Simulation summary

compound  space group  functional  total (electronic + ionic) dielectric constant
monoclinic CoP4O11  P21/c, no. 14  r2SCAN+U and HSE06  5